First-principles data

α-NaOH [Cmcm] / r2SCAN+rVV10 shifted to the HSE06 gap / refractive index along the a axis at 589 nm: 1.47 / RI at 589 nm (along b): 1.53 / refractive index for 589 nm light polarised parallel to the c-axis: 1.49 [experimental value: refractive index = 1.457 (orthorhombic, at 589 nm, least principal value)]
Ca₆N₂Te₃ [R3̄c] / r2SCAN+rVV10 shifted to the HSE06 gap / refractive index perpendicular to the c axis at 589 nm: 2.65 / refractive index for 589 nm light polarised parallel to the c-axis: 2.56